Computed values

| Compound | Space group | Theory | Remark | Result |
|---|---|---|---|---|
| tetragonal InLa₂Te₄ | I-42d, tetragonal | r2SCAN+rVV10 | - | volume of the unit cell 907.2 Å³; number of formula units Z 4 |
| rock-salt magnesium sulphide | - | PBEsol | - | volume of the unit cell 138.8 Å³; number of formula units Z 4 |
| hexagonal Ag₄AuIn₃ | P-6m2, hexagonal | HSE06 | - | volume of the unit cell 166.1 Å³; number of formula units Z 1 |
| FePt2 | I4/mmm | MEAM (force field) | - | volume of the unit cell (Z = 2) 83.86 Å³ |
| scheelite-type F₄SrZn | - | r²SCAN | - | volume of the unit cell (Z = 4) 344.9 Å³ |
| orthorhombic AlAuZr | Pnma, orthorhombic | r²SCAN | - | volume of the unit cell (12 atoms) 221.6 Å³; volume per atom 18.47 Å³ |
| orthorhombic B₂Os₂Y | Fddd, orthorhombic | r²SCAN | - | volume of the unit cell (Z = 8) 582.0 Å³ |
| CaMg2 | P63/mmc | PET-OMat (a learned potential that was trained on PBE), at its own relaxed structure and not DFT's | - | volume of the unit cell (12 atoms) 338.6 Å³ |
| tetragonal As₂FRbW | P4/mmm, tetragonal | optB86b-vdW | - | volume of the unit cell (5 atoms) 107.5 Å³ |
| tetragonal AlMo | P4/mmm, tetragonal | PBEsol | - | volume of the unit cell (Z = 1) 29.96 Å³ |
| Co2Zn2Ge | P-3m1 | r²SCAN | - | volume of the unit cell (5 atoms) 67.60 Å³ |
| Ni3S | C2/m | r²SCAN | - | volume of the unit cell (16 atoms) 187.0 Å³; volume per atom 11.69 Å³ |
| cubic Ba₈Hf₃O₂₄Zr₅ | Pm-3m, cubic | r²SCAN | - | volume of the unit cell 590.4 Å³; number of formula units Z 1 |
| YIr2Si2 | I4/mmm | LDA | - | volume of the unit cell 158.5 Å³; number of formula units Z 2 |
| tetragonal CuOSY | P4/nmm, tetragonal | LDA+U | - | volume of the unit cell 114.5 Å³; number of atoms in the cell 8 |
| NbMoS4 | P-6m2 | rev-vdW-DF2 | - | volume of the unit cell 111.1 Å³; number of formula units Z 1 |
| rhombohedral dimanganese trioxide (Mn₂O₃) | R-3, rhombohedral | PBE | - | volume of the unit cell (hexagonal axes, Z = 6) 302.1 Å³ |
| monoclinic Se₆Sr₂TiZr | P2₁/m, monoclinic | r2SCAN+D3 | - | volume of the unit cell 493.6 Å³; number of formula units Z 2; volume per atom 24.68 Å³ |
| BaCaZnNSb | P21/m | r²SCAN | - | volume of the unit cell (Z = 2) 252.9 Å³ |
| NaNi2P2 | P4/mmm | r2SCAN+rVV10 | - | volume of the unit cell (Z = 1) 67.65 Å³; volume per atom 13.53 Å³ |
| tetragonal Cd₄ScZr₃ | I4mm, tetragonal | OFR2 | - | volume of the unit cell (Z = 2) 342.9 Å³ |
| cubic AuMnPd₂ | Fm-3m, cubic | r²SCAN | - | volume of the unit cell 251.5 Å³; number of formula units Z 4; volume per atom 15.72 Å³ |
| Ti3VRh2Pt2 | Fmmm | GAM | not the ground state; doubtful | volume of the unit cell 481.3 Å³; number of formula units Z 4 |
| trigonal Ge₂PbS₃ | P-3m1, trigonal | B3LYP | - | volume of the unit cell 140.5 Å³; number of atoms in the cell 6; volume per atom 23.42 Å³ |